DFT results

Calculations on a Na_Li center in ferroelectric lithium niobate (in the growth limit that most favours this defect) with r2SCAN with HSE06 band edges yield a formation energy (E_F = E_g/2) of 0.50 eV. Calculations on a S_i center in monoclinic BiInS3 (P21/m) (in the growth limit that most favours this defect) with r2SCAN+rVV10 with HSE06 band edges (remark: further charges may be stable) yield a formation energy (E_F = E_g/2) of 0.99 eV. Calculations on a Cu_La center in orthorhombic La3CuO2S3 (Pnma) (4c site at fractional coordinates (0.37, 0.25, 0.1), growth optimized for forming this defect) with r2SCAN with HSE06 band edges (remark: further charges may be stable) yield a formation energy (E_F = E_g/2) of 0.63 eV. Calculations on Al on Ge's site in Cu2HgGeSeS3 (Cm) (in the growth that favours it most) with r2SCAN with HSE06 band edges yield a formation energy (E_F = E_g/2) of 0.63 eV. With r2SCAN with HSE06 band edges, we obtain for V on Ga's site in chalcopyrite GaAlAs2 (I-42d) (in the growth that favours it most) a formation energy (E_F = E_g/2) of 1.22 eV. Calculations on Se vacancy in stannite Cu2CdSnSe4 (I-42m) (in the growth that favours it most) with r2SCAN with HSE06 band edges (remark: further charges may be stable) yield a formation energy (E_F = E_g/2) of 1.23 eV. Calculations on a P_In center in cubic In7GaP8 (F-43m) (Wyckoff position 4a at (0, 0, 0), chemical potentials most favourable to the defect) with r2SCAN+rVV10 with HSE06 band edges (remark: further charges may be stable) yield a formation energy (E_F = E_g/2) of 1.19 eV. Calculations on F on Te's site in Cu2Al2TeS3 (C2) (in the growth that favours it most) with r2SCAN with HSE06 band edges yield a formation energy (E_F = E_g/2) of 1.83 eV. Calculations on a V_Si center in hexagonal Tb3CuSiSe7 (P63) (in the growth limit that most favours this defect) with r2SCAN with HSE06 band edges (remark: further charges may be stable) yield a formation energy (E_F = E_g/2) of 1.97 eV. Calculations on Fe on Ca's site in SrCa3O4 (Pm-3m) (in the growth that favours it most) with r2SCAN with HSE06 band edges yield a formation energy (E_F = E_g/2) of 1.51 eV. With r2SCAN with HSE06 band edges, we obtain for a V_Cu center in monoclinic Cu2HgSiTeS3 (Cm) (in the growth limit that most favours this defect) (remark: further charges may be stable) a formation energy (E_F = E_g/2) of 0.29 eV. Calculations on a Cl_S center in hexagonal Na6MgS4 (P63mc) (6c site at fractional coordinates (0.19, 0.81, 0.6), growth optimized for forming this defect) with r2SCAN with HSE06 band edges yield a formation energy (E_F = E_g/2) of -0.31 eV. With r2SCAN+rVV10 with HSE06 band edges, we obtain for a H_i center in monoclinic TiGeTe6 (C2/m) (in the growth limit that most favours this defect) a formation energy (E_F = E_g/2) of 1.56 eV. Calculations on Ga on Be's site in alpha-BeI2 (Ibam) (in equilibrium with the phases into which the crystal would decompose) with r2SCAN+rVV10 with HSE06 band edges yield a formation energy (E_F = E_g/2) of 1.46 eV. With r2SCAN+rVV10 with HSE06 band edges, we obtain for a S_i center in triclinic Rb3Pr3P4S16 (P-1) (in the growth limit that most favours this defect) a formation energy (E_F = E_g/2) of 0.85 eV. With r2SCAN+rVV10 with HSE06 band edges, we obtain for a Li_Ca center in orthorhombic Ba2CaBi2 (Cmc21) (in the growth limit that most favours this defect) a formation energy (E_F = E_g/2) of 0.61 eV. Calculations on a Li_i center in rhombohedral ScI3 (scandium iodide) (R-3) (in the growth limit that most favours this defect) with r2SCAN+rVV10 with HSE06 band edges (remark: further charges may be stable) yield a formation energy (E_F = E_g/2) of -0.83 eV. With r2SCAN with HSE06 band edges, we obtain for a Cu_Al center in monoclinic CuAlTeS (Cc) (in the growth limit that most favours this defect) (remark: further charges may be stable) a formation energy (E_F = E_g/2) of 0.25 eV. Calculations on a Se_i center in tetragonal MgZnSe2 (P-4m2) (in the growth limit that most favours this defect) with r2SCAN+rVV10 with HSE06 band edges (remark: further charges may be stable) yield a formation energy (E_F = E_g/2) of 1.58 eV. With r2SCAN+rVV10 with HSE06 band edges, we obtain for a C_As center in orthorhombic BaCaMgAsP (Cmc21) (in the growth limit that most favours this defect) a formation energy (E_F = E_g/2) of 2.41 eV. With r2SCAN with HSE06 band edges, we obtain for a V_Zr center in triclinic Y4Zr3O12 (P-1) (2i, frac. coords. 0.15 0.6 0.33, growth conditions minimizing the defect's E_form) a formation energy (E_F = E_g/2) of 2.45 eV. Calculations on a V_S center in tetragonal Sr2CuGaO3S (P4/nmm) (in the growth limit that most favours this defect) with r2SCAN with HSE06 band edges yield a formation energy (E_F = E_g/2) of 1.78 eV. With r2SCAN+rVV10 with HSE06 band edges, we obtain for F on Te's site in Ag2CdSiTeSe3 (Cm) (in the growth that favours it most) a formation energy (E_F = E_g/2) of 1.17 eV. With r2SCAN+rVV10 with HSE06 band edges, we obtain for F on Se's site in Zn2TeSe (P3m1) (in the growth that favours it most) a formation energy (E_F = E_g/2) of 1.41 eV. With r2SCAN with HSE06 band edges, we obtain for a Tm_Sr center in monoclinic SrSc2F8 (C2/m) (in the growth limit that most favours this defect) (remark: further charges may be stable) a formation energy (E_F = E_g/2) of -1.51 eV. With r2SCAN with HSE06 band edges, we obtain for a H_i center in hexagonal Al5C3N (P63mc) (in the growth limit that most favours this defect) (remark: further charges may be stable) a formation energy (E_F = E_g/2) of 1.11 eV. With r2SCAN with HSE06 band edges, we obtain for Sn on Sb's site in CoSbS3 (Pnma) (in the growth that favours it most) a formation energy (E_F = E_g/2) of 0.50 eV. Calculations on a N_O center in orthorhombic CaPdP2O7 (Imma) (4e site at (0, 0.25, 0.66), most favorable growth conditions for the defect) with r2SCAN with HSE06 band edges (remark: further charges may be stable) yield a formation energy (E_F = E_g/2) of 3.36 eV. Calculations on a thulium-on-silver substitution in kesterite-type Ag2ZnGeSe4 (2c site (0, 0.5, 0.25), most favorable growth conditions for this defect) with r2SCAN with HSE06 band edges (remark: further charges may be stable) yield a formation energy (E_F = E_g/2) of 1.76 eV. With r2SCAN with HSE06 band edges, we obtain for a V_Zn center in tetragonal Mg2HgZnS4 (I-42m) (in the growth limit that most favours this defect) (remark: further charges may be stable) a formation energy (E_F = E_g/2) of 2.24 eV. Calculations on a Bi_Pb center in rocksalt lead telluride (Fm-3m) (in the growth limit that most favours this defect) with r2SCAN+rVV10 with HSE06 band edges yield a formation energy (E_F = E_g/2) of 0.14 eV. With r2SCAN+rVV10 with HSE06 band edges, we obtain for a V_N center in monoclinic C2H9BKN (P21/c) (equilibrated with the crystal's decomposition phases) a formation energy (E_F = E_g/2) of 0.51 eV.